DFT results

Q: What does r²SCAN+rVV10 give for Rb6BaI8 (Fm-3m)?
A: The distance between the nearest barium and iodine atoms is 3.44 Å and the distance between the nearest rubidium and iodine atoms is 3.65 Å.

Q: What does r2SCAN meta-GGA give for Bi6HfO16P2 (C2)?
A: The electron polaron coupling constant α is 2.66, the polaron binding energy for electrons is 129 meV, the electron polaron effective mass is 1.0 m_e and the mean longitudinal optical phonon energy is 47 meV.

Task: estimate the r2SCAN meta-GGA result for CuNi3 (I4/mmm).
Answer: mean Bader atomic volume of nickel 10.8 Å³ and mean Bader atomic volume of copper 10.5 Å³

Q: What does r²SCAN+rVV10 give for PbNpO8Te2 (C2/m)?
A: The energy above the ground-state hull is 39 meV atom⁻¹, the atomization energy per atom is 4.80 eV atom⁻¹, the volumetric mass density is 7.20 g/cc and the energy of formation including the spin-orbit interaction is -1.790 eV atom⁻¹.

Task: estimate the HSE06 hybrid DFT result for V2MgO4 (P1).
Answer: calculated direct gap Eg^dir 2.73 eV

Task: estimate the RPBE result for the (11-22) surface of D88 Zr5Si3 (slab: large).
Answer: RPBE adsorption energy of H -1.09 eV

Q: What does r2SCAN meta-GGA give for the VPt2/Si (110) contact?
A: The interface energy is -0.72 J/m2.

Task: estimate the r2SCAN meta-GGA result for Li4SiB2 (P-6m2).
Answer: Ep,mid/Ep,max of the three principal plasma energies 1, solar-weighted absorptance of a planar surface 35 %, daylight transmittance at a film thickness of 10 nm 57 %, −ε1/ε2 at 633 nm 1.59, optical reflectance for 633 nm light 62 % and polarised reflectance contrast ΔR at 633 nm 63 points